Simulation summary

* lutetium yttrium chromium oxide (LuYCr2O8) [I-4m2, no. 119]: r²SCAN+U volume expansion upon Li insertion 5.9 %, average lithium insertion voltage 2.74 V, avg. E_bind of interstitial Li 2.74 eV atom⁻¹, incorporated Li content x (atoms/f.u.) 2, energy of the Li-filled structure relative to competing phases 99 meV per atom